- RbTl2MnI6 (P1): r2SCAN+U+rVV10 magnitude of the Mn quadrupole coupling constant 15.2 MHz, highest Mn NQR frequency 4.46 MHz
- L12 Fe3Ga (Pm-3m): r2SCAN magnetization 1.75 T, spin polarization P at the Fermi energy -48 %
- Sr2Rh2CuGe3 (Amm2): r2SCAN color coordinate L* 76, CIELAB red-green coordinate a* -1, CIELAB b* 10, colour coordinate C* (CIELAB) 10
- Ca2MgAsN (P4/mmm): r2SCAN g(E_F) 0.005 per eV per atom